{"compound": "AlK3P2", "space_group": "P-1", "system": "P-site S (SP), site multiplicity 2, Wyckoff letter i, coordinates 0.41, 0.41, 0.96", "method": "r2SCAN+rVV10 with HSE06 band edges", "remark": "further charges may be stable", "emission FWHM at 300 K for hole capture in charge state 0 [eV]": 0.45}
{"compound": "cubic dysprosia", "system": "O-site Cl (ClO)", "method": "HSE", "remark": "further charges may be stable", "emission FWHM at 300 K for hole capture in charge state 0 [eV]": 0.65}
{"compound": "Mg2CdS3", "space_group": "Fdd2", "system": "N on S's site, site 16b at 0.0 0.25 0.37", "method": "r2SCAN with HSE06 band edges", "full width at half maximum of the emission band at 300 K for electron capture at charge 0 [eV]": 0.49}
{"compound": "Zn4P6S18", "space_group": "C2/m", "system": "S vacancy (VS), site multiplicity 4, Wyckoff letter i, coordinates 0.4, 0, 0.12", "method": "r2SCAN+rVV10 with HSE06 band edges", "remark": "further charges may be stable; From another starting structure this defect rearranged the whole cell, so a lower form exists, its energies are upper limits, and its levels may be wrong", "emission FWHM at 300 K for hole capture in charge state -1 [eV]": 0.65}
{"compound": "ZrY2CaO6", "space_group": "R3", "system": "Ca vacancy (VCa)", "method": "r2SCAN with HSE06 band edges", "remark": "further charges may be stable", "full width at half maximum of the emission band at 300 K for electron capture at charge -1 [eV]": 0.72}
{"compound": "3R-cuprous aluminate", "system": "interstitial Al (Al_i)", "method": "r2SCAN with HSE06 band edges", "remark": "further charges may be stable", "full width at half maximum of the emission band at 300 K for electron capture at charge +2 [eV]": 0.39}
{"compound": "palladium(II) sulfate", "space_group": "C2/c", "system": "O-site Cl (ClO), 8f site, fractional coordinates 0.01, 0.22, 0.09", "method": "r2SCAN with HSE06 band edges", "emission FWHM at 300 K for hole capture in charge state 0 [eV]": 0.52}
{"compound": "Zr2ON2", "space_group": "P1", "system": "O vacancy (VO), 1a site at (0.52, 0.06, 0.84)", "method": "r2SCAN with HSE06 band edges", "remark": "further charges may be stable", "emission FWHM at 300 K for hole capture in charge state +1 [eV]": 0.49}
{"compound": "boron nitride", "space_group": "F-43m", "system": "N-site C (CN)", "method": "HSE", "remark": "further charges may be stable", "full width at half maximum of the emission band at 300 K for electron capture at charge 0 [eV]": 0.73}
{"compound": "VZn2N3", "space_group": "Cmc2_1", "system": "N-site C (C_N), 4a site at (0, 0.35, 0.85)", "method": "r2SCAN with HSE06 band edges", "full width at half maximum of the emission band at 300 K for electron capture at charge 0 [eV]": 0.30}
{"compound": "indium tellurate", "space_group": "P321", "system": "In-site Cr (CrIn), Wyckoff position 3f (0.71, 0, 0.5)", "method": "r2SCAN with HSE06 band edges", "remark": "further charges may be stable", "emission FWHM at 300 K for hole capture in charge state 0 [eV]": 0.55}
{"compound": "stibnite-type bismuth(III) sulfide", "system": "Bi-site vanadium, 4c site (0.01, 0.25, 0.17)", "method": "r2SCAN+rVV10 with HSE06 band edges", "emission FWHM at 300 K for hole capture in charge state 0 [eV]": 0.41}
{"compound": "yttrium sesquiselenide", "space_group": "Fddd", "system": "Se vacancy (VSe), 16e site (0.37, 0.12, 0.12)", "method": "r2SCAN+rVV10 with HSE06 band edges", "remark": "further charges may be stable", "emission FWHM at 300 K for hole capture in charge state +1 [eV]": 0.46}
{"compound": "CuPt-ordered In2AsP", "system": "As antisite on the In site (AsIn), 3a site at (0, 0, 0)", "method": "r2SCAN+rVV10 with HSE06 band edges", "remark": "further charges may be stable", "emission FWHM at 300 K for hole capture in charge state +1 [eV]": 0.24}
{"compound": "double perovskite MoZnBa2O6", "system": "Ba-site La (LaBa)", "method": "r2SCAN with HSE06 band edges", "remark": "further charges may be stable", "emission FWHM at 300 K for hole capture in charge state 0 [eV]": 0.61}
{"compound": "tetragonal aluminium sulfide", "system": "Al-site Ti (TiAl), 16h site at (0, 0.02, 0.67)", "method": "r2SCAN with HSE06 band edges", "full width at half maximum of the emission band at 300 K for electron capture at charge +1 [eV]": 0.37}